- In1 P2 Pd7 (I4/mmm): r²SCAN intraband plasma frequency 4.45 eV, rms electron group velocity at E$_{F}$ 5.44 ×10⁵ m/s, ρλ 16.0 ×10⁻¹⁶ Ω m², lowest Drude plasma frequency 4.35 eV, maximum plasma frequency 4.50 eV, best-axis ρλ 14.9 ×10⁻¹⁶ Ω m²
- As3 Rh4 Ti1 Y2 (P$\bar{4}$m2): r²SCAN intraband plasma frequency 2.05 eV, rms electron group velocity at E$_{F}$ 2.20 ×10⁵ m/s, ρλ 28.0 ×10⁻¹⁶ Ω m², lowest Drude plasma frequency 2.00 eV, maximum plasma frequency 2.08 eV, best-axis ρλ 27.8 ×10⁻¹⁶ Ω m²
- Lu1 O6 Rh1 Sr2 (P2$_{1}$/c): r²SCAN intraband plasma frequency 1.62 eV, rms electron group velocity at E$_{F}$ 1.87 ×10⁵ m/s, ρλ 39.0 ×10⁻¹⁶ Ω m², lowest Drude plasma frequency 1.56 eV, maximum plasma frequency 1.69 eV, best-axis ρλ 36.3 ×10⁻¹⁶ Ω m²
- Mg2 Ni2 Y1 (I4/mmm): r²SCAN intraband plasma frequency 4.88 eV, rms electron group velocity at E$_{F}$ 5.14 ×10⁵ m/s, ρλ 11.6 ×10⁻¹⁶ Ω m², lowest Drude plasma frequency 4.71 eV, maximum plasma frequency 5.21 eV, best-axis ρλ 10.8 ×10⁻¹⁶ Ω m²
- Ga1 Ni1 Ru1 V1 (I$\bar{4}$m2): r²SCAN intraband plasma frequency 1.25 eV, rms electron group velocity at E$_{F}$ 1.72 ×10⁵ m/s, ρλ 63.2 ×10⁻¹⁶ Ω m², lowest Drude plasma frequency 0.94 eV, maximum plasma frequency 1.71 eV, best-axis ρλ 33.8 ×10⁻¹⁶ Ω m²
- Bi2 Ca1 Mg1 (I4/mmm): r2SCAN+rVV10 intraband plasma frequency 4.24 eV, rms electron group velocity at E$_{F}$ 8.73 ×10⁵ m/s, ρλ 35.1 ×10⁻¹⁶ Ω m², lowest Drude plasma frequency 0.54 eV, maximum plasma frequency 5.18 eV, best-axis ρλ 24.3 ×10⁻¹⁶ Ω m²
- BaAu3In (Cmcm): r²SCAN intraband plasma frequency 3.75 eV, rms electron group velocity at E$_{F}$ 6.18 ×10⁵ m/s, ρλ 24.5 ×10⁻¹⁶ Ω m², lowest Drude plasma frequency 3.13 eV, maximum plasma frequency 4.29 eV, best-axis ρλ 18.7 ×10⁻¹⁶ Ω m²
- Co1 Pd1 Pt1 (Cmcm): r²SCAN intraband plasma frequency 5.35 eV, rms electron group velocity at E$_{F}$ 4.79 ×10⁵ m/s, ρλ 10.1 ×10⁻¹⁶ Ω m², lowest Drude plasma frequency 4.53 eV, maximum plasma frequency 6.63 eV, best-axis ρλ 6.31 ×10⁻¹⁶ Ω m²
- Bi1 Ca5 Pd2 (I4/mcm): r²SCAN intraband plasma frequency 2.28 eV, rms electron group velocity at E$_{F}$ 3.48 ×10⁵ m/s, ρλ 34.4 ×10⁻¹⁶ Ω m², lowest Drude plasma frequency 1.85 eV, maximum plasma frequency 2.46 eV, best-axis ρλ 29.7 ×10⁻¹⁶ Ω m²
- Ca1 O4 Pd3 (Pm$\bar{3}$n): r²SCAN intraband plasma frequency 1.03 eV, rms electron group velocity at E$_{F}$ 1.91 ×10⁵ m/s, ρλ 103 ×10⁻¹⁶ Ω m²
- Ge4 Hf1 Ni6 (P$\bar{6}$m2): r²SCAN intraband plasma frequency 2.87 eV, rms electron group velocity at E$_{F}$ 2.42 ×10⁵ m/s, ρλ 17.2 ×10⁻¹⁶ Ω m², lowest Drude plasma frequency 2.77 eV, maximum plasma frequency 3.07 eV, best-axis ρλ 14.1 ×10⁻¹⁶ Ω m²
- Ag5 Ca4 Y1 (P4/mmm): r²SCAN intraband plasma frequency 5.32 eV, rms electron group velocity at E$_{F}$ 5.90 ×10⁵ m/s, ρλ 11.3 ×10⁻¹⁶ Ω m², lowest Drude plasma frequency 4.88 eV, maximum plasma frequency 5.53 eV, best-axis ρλ 10.4 ×10⁻¹⁶ Ω m²
- Cu1 Fe2 Pt1 (I4/mmm): r²SCAN intraband plasma frequency 6.51 eV, rms electron group velocity at E$_{F}$ 6.01 ×10⁵ m/s, ρλ 8.62 ×10⁻¹⁶ Ω m², lowest Drude plasma frequency 6.44 eV, maximum plasma frequency 6.64 eV, best-axis ρλ 8.45 ×10⁻¹⁶ Ω m²
- Al2 Ca1 Si2 (P$\bar{3}$m1): r²SCAN intraband plasma frequency 1.35 eV, rms electron group velocity at E$_{F}$ 4.01 ×10⁵ m/s, ρλ 116 ×10⁻¹⁶ Ω m², lowest Drude plasma frequency 0.90 eV, maximum plasma frequency 1.52 eV, best-axis ρλ 94.3 ×10⁻¹⁶ Ω m²
- Ge1 Hf1 Ru1 (P$\bar{6}$2m): r²SCAN intraband plasma frequency 4.00 eV, rms electron group velocity at E$_{F}$ 5.38 ×10⁵ m/s, ρλ 17.3 ×10⁻¹⁶ Ω m², lowest Drude plasma frequency 1.89 eV, maximum plasma frequency 6.39 eV, best-axis ρλ 7.18 ×10⁻¹⁶ Ω m²
- Cu1 Mo1 Pd2 (P4/mmm): r²SCAN intraband plasma frequency 6.19 eV, rms electron group velocity at E$_{F}$ 6.38 ×10⁵ m/s, ρλ 8.75 ×10⁻¹⁶ Ω m², lowest Drude plasma frequency 5.65 eV, maximum plasma frequency 6.44 eV, best-axis ρλ 8.08 ×10⁻¹⁶ Ω m²
- Cu8 In3 Zr1 (P3m1): r²SCAN intraband plasma frequency 3.44 eV, rms electron group velocity at E$_{F}$ 4.62 ×10⁵ m/s, ρλ 20.7 ×10⁻¹⁶ Ω m², lowest Drude plasma frequency 3.10 eV, maximum plasma frequency 4.02 eV, best-axis ρλ 16.8 ×10⁻¹⁶ Ω m²
- TiRu6Ga5 (Cmmm): r²SCAN intraband plasma frequency 4.66 eV, rms electron group velocity at E$_{F}$ 3.81 ×10⁵ m/s, ρλ 9.92 ×10⁻¹⁶ Ω m², lowest Drude plasma frequency 4.16 eV, maximum plasma frequency 4.94 eV, best-axis ρλ 9.01 ×10⁻¹⁶ Ω m²
- Mg1 Sc1 Sn1 (P6$_{3}$/mmc): r²SCAN intraband plasma frequency 3.42 eV, rms electron group velocity at E$_{F}$ 4.78 ×10⁵ m/s, ρλ 22.0 ×10⁻¹⁶ Ω m², lowest Drude plasma frequency 2.84 eV, maximum plasma frequency 4.36 eV, best-axis ρλ 15.6 ×10⁻¹⁶ Ω m²
- LaRh2Ga (R-3m): r²SCAN intraband plasma frequency 4.01 eV, rms electron group velocity at E$_{F}$ 5.29 ×10⁵ m/s, ρλ 16.8 ×10⁻¹⁶ Ω m², lowest Drude plasma frequency 3.71 eV, maximum plasma frequency 4.15 eV, best-axis ρλ 16.1 ×10⁻¹⁶ Ω m²
- Ir7 Y3 Zn2 (R$\bar{3}$m): r²SCAN intraband plasma frequency 2.33 eV, rms electron group velocity at E$_{F}$ 2.37 ×10⁵ m/s, ρλ 23.2 ×10⁻¹⁶ Ω m², lowest Drude plasma frequency 1.87 eV, maximum plasma frequency 2.52 eV, best-axis ρλ 19.3 ×10⁻¹⁶ Ω m²
- Al1 B2 Rh5 Y2 (P4/mbm): r²SCAN intraband plasma frequency 3.02 eV, rms electron group velocity at E$_{F}$ 4.30 ×10⁵ m/s, ρλ 24.7 ×10⁻¹⁶ Ω m², lowest Drude plasma frequency 2.49 eV, maximum plasma frequency 3.87 eV, best-axis ρλ 14.8 ×10⁻¹⁶ Ω m²
- ZrW5Mo6 (Immm): r²SCAN intraband plasma frequency 5.91 eV, rms electron group velocity at E$_{F}$ 7.12 ×10⁵ m/s, ρλ 10.8 ×10⁻¹⁶ Ω m², lowest Drude plasma frequency 5.67 eV, maximum plasma frequency 6.09 eV, best-axis ρλ 10.1 ×10⁻¹⁶ Ω m²
- CrFeCoNi (Pm): r²SCAN intraband plasma frequency 3.32 eV, rms electron group velocity at E$_{F}$ 2.56 ×10⁵ m/s, ρλ 14.7 ×10⁻¹⁶ Ω m², lowest Drude plasma frequency 3.06 eV, maximum plasma frequency 3.71 eV, best-axis ρλ 11.9 ×10⁻¹⁶ Ω m²